DFT results

Formula; Space group; Functional; Result
GdYF6; P-6; r²SCAN shifted to the HSE06 gap; "refractive index at long wavelengths 1.50; electronic permittivity 2.24; refractive index at 589 nm 1.50; birefringence at long wavelengths 0.023; birefringence at 589 nm 0.023; Abbe number 120"
hexagonal ordered LaI1.5Cl1.5; P-6; r²SCAN+rVV10 shifted to the HSE06 gap; "refractive index at long wavelengths 2.13; electronic permittivity 4.55; refractive index at 589 nm 2.21; birefringence at long wavelengths 0.016; birefringence at 589 nm 0.016; Abbe number 20"
monoclinic C17H12O3S; P2_1; r²SCAN+rVV10 shifted to the HSE06 gap; "refractive index at long wavelengths 1.97; electronic permittivity 3.87; refractive index at 589 nm 1.71; birefringence at long wavelengths 0.163; birefringence at 589 nm 0.527; onset of direct absorption at 1 per μm 1.93 eV"
triclinic C25H25BrO5; P1; r²SCAN+rVV10 shifted to the HSE06 gap; "refractive index at long wavelengths 1.71; electronic permittivity 2.91; refractive index at 589 nm 1.75; birefringence at long wavelengths 0.186; birefringence at 589 nm 0.212; Abbe number 24"
tetragonal TlSrLaCuO5; P4mm; r²SCAN shifted to the HSE06 gap; "refractive index at long wavelengths 2.40; electronic permittivity 5.76; refractive index at 589 nm 2.62; birefringence at long wavelengths 0.187; birefringence at 589 nm 0.149; onset of direct absorption at 1 per μm 2.79 eV"
monoclinic Ba6As2NBr3; C2/m; r²SCAN+rVV10 shifted to the HSE06 gap; "refractive index at long wavelengths 2.33; electronic permittivity 5.45; refractive index at 589 nm 2.72; birefringence at long wavelengths 0.055; birefringence at 589 nm 0.220; onset of direct absorption at 1 per μm 1.91 eV"
trigonal rubidium strontium erbium bromide (RbSrErBr6); P-31c; r²SCAN+rVV10 shifted to the HSE06 gap; "refractive index at long wavelengths 1.71; electronic permittivity 2.92; refractive index at 589 nm 1.74; birefringence at long wavelengths 0.012; birefringence at 589 nm 0.012; Abbe number 33"
monoclinic strontium manganese oxide (SrMn4O8); C2/m; r²SCAN+U shifted to the HSE06 gap; "refractive index at long wavelengths 2.04; electronic permittivity 4.16; refractive index at 589 nm 2.12; birefringence at long wavelengths 0.309; birefringence at 589 nm 0.352; onset of direct absorption at 1 per μm 3.14 eV"